Calculated properties

[r²SCAN] Zr3Ru2Au intermetallic in P4/mmm, #123: bulk modulus = 171 GPa
[r²SCAN] titanium vanadium nitride (Ti7VN8) in Fm-3m, #225: average spin moment per V atom including induced moments = 1.18 μB
[HSE06] (101)-oriented stibnite-type bismuth(III) sulfide surface, top layer S, then S, from the bulk band edges: surface electron affinity (EA) = 4.6 eV
[r²SCAN] (001)-oriented CrB-type YCo surface, top layer YCo, then YCo: direction-averaged surface stress (tensile positive) = 1.1 N/m
[r²SCAN] K2PbO3 (potassium plumbate) in Pnma, #62: K root mean square displacement (1D RMSD) at 0 K = 0.061 Å, Pb root mean square displacement (1D RMSD) at 0 K = 0.033 Å, O root mean square displacement (1D RMSD) at 0 K = 0.067 Å
[r²SCAN] strontium yttrium copper sulfide (SrYCuS3) in Pnma, #62, evaluated at temperature T = 600 K: frequency at 50% cumulative lattice thermal conductivity = 53 cm^-1, frequency at 90% cumulative lattice thermal conductivity = 142 cm^-1
[r²SCAN] Nb4Mo3Ru intermetallic in Pmmm, #47: a-axis resistivity at 300 K = 8.0 μΩ-cm, electrical resistivity along the b axis at 300 K = 7.9 μΩ-cm, resistivity parallel to c at 300 K = 11 μΩ-cm
[r2SCAN+U] MnVSbO6 in Pbcn, #60: square root of the a-axis mean-square displacement of Sb at 298 K = 0.054 Å, square root of the b-axis mean-square displacement of Sb at 298 K = 0.056 Å, rms thermal displacement of Sb atoms parallel to c at 298 K = 0.049 Å, square root of the a-axis mean-square displacement of O at 298 K = 0.078 Å, square root of the b-axis mean-square displacement of O at 298 K = 0.077 Å, rms thermal displacement of O atoms parallel to c at 298 K = 0.073 Å
[r2SCAN+U+rVV10] MoBr3 in P63/mcm: G-modulus = 6.2 GPa, modulus of elasticity = 16.2 GPa, Poisson's ratio (μ) = 0.31, ρ = 4.66 g/cm^3, bulk modulus B = 13.3 GPa, A^U = 6.9 [experiment: density = 4.89 g/cm³ (hexagonal, 298 K)]
[r2SCAN+rVV10] C23H15NO in P-1, #2: E_above_hull = 223 meV atom⁻¹, cohesive energy = 5.48 eV/atom, ρ = 1.46 g/cm^3
[PBEsol] indium aluminum nitride (In5AlN6) in Cmmm, #65: cell volume per atom = 12 Å³/atom
[r²SCAN] zirconium titanium germanide (ZrTiGe) in P4/nmm, #129 (remark: metallic, and in good metals electrons carry most of the heat): carrier thermal conductivity at 300 K according to the Wiedemann–Franz law = 20 W/(m·K), Pugh's ratio B/G = 1.71, longitudinal wave velocity = 6.08 km s⁻¹, shear sound velocity = 3.49 km s⁻¹, average elastic wave velocity vm = 3.88 km s⁻¹, ΘD = 439 K, minimum lattice thermal conductivity κ_min = 1.0 W/(m·K)
[PBEsol] MnP-type NiSi in Pnma, -1% uniaxial strain along [100]: frequency of the lowest Γ-point optical mode (negative values denote imaginary frequencies) = 155.2 cm^-1
[HSE06] palladium nickel germanide (PdNiGe) in P4/nmm, #129, ε = +1.5% along [110], all other strain components zero: calculated Eg = 0.0 eV
[MACE-MPA-0 (machine-learned potential)] Mg2Ir3Zn3 in Amm2: Hill shear modulus = 53.40 GPa, VRH Young's modulus = 142.2 GPa, Poisson's ratio νH in the Hill approximation = 0.331, polycrystalline P-wave velocity = 4.369 km s⁻¹, transverse sound velocity vt of the polycrystalline aggregate = 2.195 km s⁻¹, Debye temperature derived from elastic moduli = 294.7 K
[r2SCAN+U] CuFeO3 in R-3: G-modulus = 92.0 GPa, modulus of elasticity = 241 GPa, Poisson's ratio (μ) = 0.31, ρ = 5.70 g/cm^3, bulk modulus B = 208 GPa, A^U = 0.04
[r2SCAN + spin-orbit coupling] PtS2 in P63mc: spin splitting ΔEVB = 27 meV, CB spin splitting = 1 meV
[HSE06] amorphous Al3NO3, Al-site La, site-averaged (remark: this method failed its lab check in oxides; a learned potential made the glass; often metastable; the carrier often lies away from the defect): (-1/0) acceptor level above the valence band = 4.60 eV, (-1/0) acceptor level below the conduction band = -0.03 eV
[r²SCAN] iron silicide (Fe5Si3) in Pbam, #55: bulk resistivity times mean free path along the axis where the product is largest = 38.7 ×10⁻¹⁶ Ω m²
[PBEsol] (100)-oriented Pb3Sn2Se2Te3 surface in C2/m, #12, film thickness 19.1 Å: surface ionization energy = 4.2 eV
[r²SCAN] La3Y3Au4 intermetallic in Amm2, #38: intraband plasma frequency = 2.02 eV, r.m.s. Fermi speed = 2.18 ×10⁵ m/s, ρ0λ product = 28.3 ×10⁻¹⁶ Ω m², minimum unscreened plasma frequency = 1.65 eV, ħω_p (max) = 2.37 eV, ρ × λ (best axis) = 20.3 ×10⁻¹⁶ Ω m²
[r²SCAN] IrPd3Al4 intermetallic in R3, #146: real permittivity ε′ at 633 nm = 0.67, imaginary part of the dielectric function at 633 nm = 20
[r²SCAN] MgTi2Rh intermetallic in P4mm, #99, under 6 GPa pressure: cell length a = 3.025 Å, lattice constant c = 6.869 Å, ρ = 5.889 g/cm^3, average nearest-neighbour interatomic distance = 2.648 Å, d_avg (Ti site to first-shell neighbours) = 2.904 Å
[r²SCAN] HfZr2B6 in P6/mmm: g(EF) = 0.085 per eV per atom